Simulation summary

crystal  theory  result
orthorhombic SrBi2Ta2O9(100) on top of cubic LaAlO3(110)  r2SCAN+rVV10  minimum distance across the interface d_min 1.94 Å
Fm-3m LaSe(100) on Amm2 BaTiO3(100)  r2SCAN+rVV10  minimum distance across the interface d_min 2.45 Å; interface dipole (ID) -1.90 eV
hexagonal Ta2AlC(0001) on top of tetragonal PtS(101)  r2SCAN+rVV10  minimum distance across the interface d_min 2.35 Å; interface dipole (ID) -0.25 eV
hexagonal close-packed Lu(0001) on top of 4H SiC(0001)A  r2SCAN+rVV10  minimum distance across the interface d_min 2.26 Å; interface dipole (ID) -0.185 eV
Fm-3m Pt(100) on P42/nmc HgI2(001)  r2SCAN+rVV10  minimum distance across the interface d_min 2.61 Å; interface dipole (ID) 1.33 eV
ζ-Fe2N-type W2C(111) on top of cubic Ca3SnO(110)  r2SCAN+rVV10  minimum distance across the interface d_min 1.96 Å; interface dipole (ID) 2.28 eV
rutile-type IrO2(110) on top of B1 MgO(100)  r2SCAN+rVV10  minimum distance across the interface d_min 2.04 Å; interface dipole (ID) 1.92 eV
α-Co2Si(001) on top of monoclinic Al2O3(100)  r2SCAN+rVV10  minimum distance across the interface d_min 2.12 Å; interface dipole (ID) 0.61 eV
D0a Cu3Al(100) on top of hexagonal BeO(10-10)  r2SCAN+rVV10  minimum distance across the interface d_min 1.91 Å; interface dipole (ID) 1.12 eV
cubic Ir3Ge7(110) on top of tetragonal NbAs(001)  r2SCAN+rVV10  minimum distance across the interface d_min 2.56 Å
Fm-3m ErAs(100) on Pnma Sb2Se3(100)  r2SCAN+rVV10  minimum distance across the interface d_min 2.85 Å; interface dipole (ID) -0.228 eV
trigonal SiO2(01-11) on top of cubic CdS(110)  r2SCAN+rVV10  minimum distance across the interface d_min 2.03 Å
monoclinic CuAl(11-2) on top of cubic perovskite RbCaF3(110)  r2SCAN+rVV10  minimum distance across the interface d_min 1.78 Å; interface dipole (ID) 1.69 eV
body-centered cubic Nb(110) on top of zircon-type HfSiO4(110)  r2SCAN+rVV10  minimum distance across the interface d_min 2.29 Å; interface dipole (ID) 0.52 eV
tetragonal K2HgO2(001) on top of sulvanite-type Cu3VSe4(100)  r2SCAN+rVV10  minimum distance across the interface d_min 1.84 Å
Imm2 Cu2SnTe3(101) on P-3m1 Ge2As2Te5(0001)  r2SCAN+rVV10  minimum distance across the interface d_min 2.75 Å; interface dipole (ID) -0.334 eV
orthorhombic VB(010) on top of cubic ScPdSb(110)  r2SCAN+rVV10  minimum distance across the interface d_min 2.49 Å; interface dipole (ID) -0.44 eV
tetragonal TiAl(101) on top of rhombohedral Bi2Te3(0001)  r2SCAN+rVV10  minimum distance across the interface d_min 2.62 Å
cubic NiAl(110) on top of trigonal BaMg2P2(10-11)  r2SCAN+rVV10  minimum distance across the interface d_min 2.43 Å; interface dipole (ID) 2.37 eV
face-centered cubic Rh(110) on top of monoclinic AlNbO4(110)  r2SCAN+rVV10  minimum distance across the interface d_min 2.06 Å; interface dipole (ID) -0.113 eV
cubic ZrIr3(111) on top of monoclinic Nb2O5(100)  r2SCAN+rVV10  minimum distance across the interface d_min 2.06 Å; interface dipole (ID) -0.686 eV
rhombohedral Zr3O(10-11) on top of cubic Cu3TaS4(100)  r2SCAN+rVV10  minimum distance across the interface d_min 2.52 Å; interface dipole (ID) -2.28 eV
TiO2(112) [I41/amd] on top of rhombohedral LaAlO3(01-12)  r2SCAN+rVV10  minimum distance across the interface d_min 1.82 Å
SiO2(001) [I-42d] on top of cubic KCl(100)  r2SCAN+rVV10  minimum distance across the interface d_min 2.08 Å